r²SCAN+rVV10 predicts that NaY2US6 (R3) has a unit cell volume (hexagonal axes, 30 atoms) of 753.6 Å³ and a volume per atom of 25.12 Å³. PBEsol predicts that Ge3C (Imm2) has a volume of the unit cell of 272.4 Å³, a number of formula units Z of 4 and a volume per atom of 17.02 Å³. r²SCAN+rVV10 predicts that Ni5AgIn9 (P31m) has a volume of the unit cell (Z = 1) of 270.5 Å³ and a volume per atom of 18.03 Å³. AM05 gives h-ScN (P63/mmc) a cell volume of 52.65 Å³ and a number of formula units Z of 2. r²SCAN predicts that In3Cu5O4 (Cm) has a cell volume (Z = 2) of 379.9 Å³ and a volume per atom of 15.83 Å³. HSE06+D3 predicts that (NH4)8Sn(TeBr6)3Br6 (Pm-3m) has a cell volume V (Z = 1) of 1173 Å³ and a volume per atom of 17.25 Å³. HSE06 predicts that double antiperovskite Na6OSI2 has a volume of the unit cell (Z = 4) of 984.5 Å³. r²SCAN predicts that Cs3RbNa2P2 (P3m1) has a unit-cell volume (8 atoms) of 303.0 Å³. r²SCAN gives Sc5Ni3 (P63/mcm) a unit cell volume (16 atoms) of 286.6 Å³. PBEsol gives VRh (Cmmm) a volume of the unit cell (8 atoms) of 105.2 Å³ and a volume per atom of 13.15 Å³. r²SCAN predicts that KAlP4O12 (C2/m) has a unit cell volume (72 atoms) of 1019 Å³. r²SCAN+SOC predicts that BaPt5 (P6/mmm) has a unit cell volume (6 atoms) of 116.2 Å³. r²SCAN+U gives MnTi2SbO8 (Cmmm) a unit-cell volume (24 atoms) of 259.9 Å³. r²SCAN+rVV10 predicts that MgPdTe (F-43m) has a unit-cell volume of 254.4 Å³, a number of atoms in the cell of 12 and a volume per atom of 21.20 Å³. GFN1-xTB (tight binding) gives MgZnGa4O8 (F-43m) a unit cell volume of 634.5 Å³, a number of formula units Z of 4 and a volume per atom of 11.33 Å³. PET-OMAD-S (machine-learned potential) predicts that Nb6AlSb (Pm-3) has a unit-cell volume of 140.4 Å³ and a number of formula units Z of 1.